Calculations on KTi3C2O2 (space group R-3m) with DFT (r2SCAN) yield a magnetic moment of 0.00 μB/atom. With r2SCAN+rVV10, we obtain for ordered Mg0.2Hg0.4Cd0.4Te (space group I-4m2) (300 K) a frequency below which heat is carried (50%) of 33 cm-1 and a frequency below which heat is carried (90%) of 76 cm-1. Calculations on SrPbMnBr6 (space group P-31c) with r2SCAN + spin-orbit coupling yield a magnetic anisotropy constant of -0.060 MJ/m³ and a magnetic anisotropy energy of -0.11 meV per magnetic atom. With DFT (r2SCAN), we obtain for V4ZnSi3 (space group C2/m) a formation energy of -0.45 eV/atom. Calculations on ordered Mg0.5Cd0.5Se (space group Pna2_1) with G0W0 from r2SCAN (with r2SCAN's spin-orbit coupling added) yield a calculated least direct gap by G0W0 with spin-orbit coupling of 3.03 eV and a calculated excess of the least direct gap over the band gap by G0W0 with spin-orbit coupling of 0.00 eV. Calculations on Y_Ba in Ba5Pt2O9 (space group P321) (Wyckoff 2d, x = 1/3, y = 2/3, z = 0.25) with r2SCAN with HSE06 band edges yield a zero phonon line (hole capture at charge 0) of 2.34 eV, a relaxation energy (hole capture at charge 0) of 1.31 eV, a mean phonon energy (hole capture at charge 0) of 36 meV, a lower bound on the Huang Rhys factor (hole capture at charge 0) of 36.4, a classical barrier to nonradiative capture (hole capture at charge 0) of 0.20 eV and an emission peak if radiative (hole capture at charge 0) of 1.03 eV. Calculations on LiSr2NH2 (space group Pnma) with DFT (r2SCAN) yield a formation energy of -0.62 eV/atom. With DFT (r2SCAN), we obtain for HfNb2Mo (space group Immm) a volume of 18.2 Å³/atom.